r²SCAN predicts that SrLa2Pd4As4 (No. 47) has a Drude plasma energy ħΩ_p of 2.25 eV, a Fermi velocity vF (rms) of 3.98 ×10⁵ m/s, a λ × ρ0 of 44.4 ×10⁻¹⁶ Ω m², a lowest plasma frequency ωp of 2.06 eV, a highest plasma frequency ωp in any direction of 2.36 eV and a best-axis ρλ of 35.0 ×10⁻¹⁶ Ω m².
r2SCAN+D3(BJ) gives tellurium dioxide (No. 26) an ω_max(Γ) of the simulation cell of 798.4 1/cm.
HSE predicts that Nb2TiMo (No. 123) has a near-Fermi-level density of states (DOS, window half-width ≈ 0.2 eV) of 0.950 states/eV per atom and a Fermi velocity averaged over the Fermi surface of 5.166 10⁵ m/s.
GGA-PBEsol predicts that W4AlGe (No. 97) has a min. optical phonon freq. at Γ (imag. as negative) of 96.41 1/cm.
r²SCAN predicts that CdBe2Zn2Se5 (No. 160) has an E_form of -0.79 eV atom⁻¹.
r²SCAN gives In6Ga2Bi (No. 12) a C46 of 2.1 GPa.
GGA-PBEsol predicts that LaWO4 (No. 65) has a min. optical phonon freq. at Γ (imag. as negative) of -68.08 1/cm.
r2SCAN+U predicts that ZnCrAsO6 (No. 102) has a mh* (ab plane) of 1.8 mₑ and a c-axis hole mass mh,c of 1.3 mₑ.